First-principles data

| Crystal | Space group | Case | Functional | Result |
|---|---|---|---|---|
| ZnCu2SiSeS3 | Cm | - | r2SCAN meta-GGA | 50 K vibrational entropy 26.4 J/(mol K); 100 K vibrational entropy 78.4 J/(mol K); 200 K vibrational entropy 169.6 J/(mol K); 298 K vibrational entropy 236.8 J/(mol K); 600 K vibrational entropy 368.0 J/(mol K); 1000 K vibrational entropy 468.0 J/(mol K) |
| Ba3Mg2Cu2Sb4 (barium magnesium copper antimonide) | P-3m1 | - | r2SCAN+rVV10 | 50 K vibrational entropy 70 J/(mol K); 100 K vibrational entropy 189 J/(mol K); 200 K vibrational entropy 353 J/(mol K); 298 K vibrational entropy 456 J/(mol K); 600 K vibrational entropy 646 J/(mol K); 1000 K vibrational entropy 784 J/(mol K) |
| Sc-Rh-Zn compound Sc3Rh4Zn | R-3m | - | r2SCAN meta-GGA | E_above_hull 5 meV atom⁻¹; cohesive energy per atom 5.38 eV atom⁻¹; DOS at EF 0.27 per eV per atom; bare electronic specific heat coefficient γ 5.04 mJ/(mol K²); ρ_calc 8.13 g cm⁻³ |
| Hf2CBi | P6_3/mmc | - | r2SCAN, harmonic, at constant volume | CV(298 K) from r2SCAN harmonic phonons 87.6 J/(mol K) |
| Mo2Co3Si4 (molybdenum cobalt silicide) | Imm2 | - | PBEsol+DMFT | coefficient of the T-linear term in the electronic heat capacity 22.239 mJ/(mol K²) |
| CsPdF3 (cesium palladium fluoride) | Pm-3m | - | r2SCAN meta-GGA | 50 K vibrational entropy 17.0 J/(mol K); 100 K vibrational entropy 53.5 J/(mol K); 200 K vibrational entropy 116.0 J/(mol K); 298 K vibrational entropy 160.0 J/(mol K); 600 K vibrational entropy 243.0 J/(mol K); 1000 K vibrational entropy 306.0 J/(mol K) |
| LaBiO2Se | P21/m | - | r2SCAN meta-GGA | molar heat capacity at constant volume at 50 K 38.0 J/(mol K); molar heat capacity at constant volume at 100 K 69.5 J/(mol K); molar heat capacity at constant volume at 200 K 100.0 J/(mol K); molar heat capacity at constant volume at 298 K 111.5 J/(mol K); molar heat capacity at constant volume at 600 K 121.0 J/(mol K); molar heat capacity at constant volume at 1000 K 123.5 J/(mol K) |
| Cu3GaGe | Pmmn | - | r2SCAN meta-GGA | E_above_hull 89 meV atom⁻¹; cohesive energy per atom 3.67 eV atom⁻¹; DOS at EF 0.26 per eV per atom; bare electronic specific heat coefficient γ 3.10 mJ/(mol K²); ρ_calc 8.04 g cm⁻³ |
| Lu2Fe3CoSi4 (lutetium iron cobalt silicide) | P4/nmm | double counting: fixed, bands: r2scan, kelvin: 600 | r2SCAN+DMFT at 600 K with a fixed double counting | magnetic-ion PDOS normalized to the total DOS at the poorer DMFT gap edge (0 when the gap is absent or determined by a wide band) 0.00 %; electronic heat capacity coefficient by DMFT 54 mJ/(mol K²) |
| CrFeB3 (chromium iron boride) | Cmcm | - | r2SCAN meta-GGA | E_above_hull 9 meV atom⁻¹; cohesive energy per atom 5.65 eV atom⁻¹; DOS at EF 0.30 per eV per atom; bare electronic specific heat coefficient γ 3.50 mJ/(mol K²); ρ_calc 5.94 g cm⁻³ |
| RhPd2Zn5 | I4/mmm | - | r2SCAN meta-GGA | E_above_hull 40 meV atom⁻¹; cohesive energy per atom 3.08 eV atom⁻¹; DOS at EF 0.23 per eV per atom; bare electronic specific heat coefficient γ 4.40 mJ/(mol K²); ρ_calc 9.68 g cm⁻³ |
| AlPt2Mn2Ti2Ge | P-4m2 | - | PBEsol+DMFT | coefficient of the T-linear term in the electronic heat capacity 20.472 mJ/(mol K²) |